Calculated properties

We ran r2SCAN + spin-orbit coupling on holes in DyCuGe (P63mc) (remark: The undoped crystal's own electrons and holes change the coefficient by 10 μV/K or more up to 10²¹ per cm³ at 300 K, up to 10²¹ at 600 K and up to 10²¹ at 900 K, and the second set's often at heavier doping and lower temperature too. Those values, of which some even have their sign reversed, hang on the overlap, and on giving electrons and holes the same relaxation time. r2SCAN can close a real gap. In the DFT code and without spin-orbit coupling, HSE06 gives these bands no gap) and found that its Seebeck coefficient at 300 K (doping 1e+18 per cm³) is -17 μV/K, its Seebeck coefficient at 300 K (doping 1e+19 per cm³) is -17 μV/K, its Seebeck coefficient at 300 K (doping 1e+20 per cm³) is -17 μV/K and its Seebeck coefficient at 300 K (doping 1e+21 per cm³) is 5 μV/K.

We ran HSE06 + spin-orbit coupling on electron carriers in Ba2SrCaTe4 (P2/m) and found that its Seebeck coefficient at 300 K (doping 1e+18 per cm³) is -476 μV/K, its Seebeck coefficient at 300 K (doping 1e+19 per cm³) is -284 μV/K, its Seebeck coefficient at 300 K (doping 1e+20 per cm³) is -116 μV/K and its Seebeck coefficient at 300 K (doping 1e+21 per cm³) is -30 μV/K.